{"compound": "YRu3P4", "space_group": "P21/m, monoclinic", "method": "r2SCAN+rVV10", "net magnetic moment [μB per formula unit]": 0.00}
{"compound": "K2Fe2Ta4O13", "space_group": "C2/m", "method": "PBE+U", "remark": "another spin order may be lower", "net magnetic moment [μB per formula unit]": 8.00}
{"compound": "CoNi4", "space_group": "C2/m, monoclinic", "method": "vdW-DF2", "remark": "another spin order may be lower", "net magnetic moment [μB per formula unit]": 4.12}
{"compound": "K2P4O11", "space_group": "Fdd2, orthorhombic", "method": "r2SCAN meta-GGA", "net magnetic moment [μB per formula unit]": 0.00}
{"compound": "CuW2O6", "space_group": "R32, rhombohedral", "method": "r2SCAN meta-GGA", "net magnetic moment [μB per formula unit]": 0.00}
{"compound": "CaLuHf2N4", "space_group": "R-3m, rhombohedral", "method": "r2SCAN meta-GGA", "net magnetic moment [μB per formula unit]": 0.00}
{"compound": "Cu4GaNbO8", "space_group": "I-4m2, tetragonal", "method": "r2SCAN meta-GGA", "remark": "another spin order may be lower", "net magnetic moment [μB per formula unit]": 4.00}
{"compound": "HfVSe4", "space_group": "Cmmm, orthorhombic", "method": "DFT (PBEsol)", "remark": "another spin order may be lower", "net magnetic moment [μB per formula unit]": 1.07}
{"compound": "TaMoS4", "space_group": "Pm, monoclinic", "method": "r2SCAN meta-GGA", "net magnetic moment [μB per formula unit]": 0.00}
{"compound": "LiGaO2", "space_group": "Pna21", "method": "r2SCAN meta-GGA", "net magnetic moment [μB per formula unit]": 0.00}
{"compound": "NbMnSi", "space_group": "P-62m", "method": "SCAN", "net magnetic moment [μB per formula unit]": 0.00}
{"compound": "TaNb3(PO4)6", "space_group": "R3, rhombohedral", "method": "r2SCAN meta-GGA", "net magnetic moment [μB per formula unit]": 2.00}
{"compound": "Ni5Co2Sn", "space_group": "I4/mmm, tetragonal", "method": "DFT-LDA", "remark": "another spin order may be lower", "net magnetic moment [μB per formula unit]": 4.66}
{"compound": "AlH3", "space_group": "Pnnm, orthorhombic", "method": "HSE06 hybrid DFT", "net magnetic moment [μB per formula unit]": 0.00}
{"compound": "Nb2Cr2C3", "space_group": "R-3m, rhombohedral", "method": "r2SCAN meta-GGA", "net magnetic moment [μB per formula unit]": 0.00}
{"compound": "VSnS4", "space_group": "C2/m, monoclinic", "method": "rVV10", "remark": "another spin order may be lower", "net magnetic moment [μB per formula unit]": 0.73}
{"compound": "PdF2", "space_group": "Immm, orthorhombic", "method": "r2SCAN meta-GGA", "net magnetic moment [μB per formula unit]": 0.00}
{"compound": "LaAu2Al2", "space_group": "P4/nmm, tetragonal", "method": "r2SCAN meta-GGA", "net magnetic moment [μB per formula unit]": 0.00}
{"compound": "NaCuSi6As6", "space_group": "P2/m, monoclinic", "method": "r2SCAN meta-GGA", "net magnetic moment [μB per formula unit]": 0.00}
{"compound": "Y2Co3Ru", "space_group": "R-3m, rhombohedral", "method": "r2SCAN meta-GGA", "net magnetic moment [μB per formula unit]": 4.42}
{"compound": "BaU2TiN5", "space_group": "Immm, orthorhombic", "method": "r2SCAN meta-GGA", "net magnetic moment [μB per formula unit]": 2.99}
{"compound": "Ba7Sr8Ge(O2)16", "space_group": "P1, triclinic", "method": "r2SCAN meta-GGA", "net magnetic moment [μB per formula unit]": 0.00}
{"compound": "MgFe2O4", "space_group": "Cmcm, orthorhombic", "method": "r2SCAN+rVV10", "net magnetic moment [μB per formula unit]": 0.00}
{"compound": "Sc2NiSi", "space_group": "P21/m, monoclinic", "method": "r2SCAN meta-GGA", "net magnetic moment [μB per formula unit]": 0.00}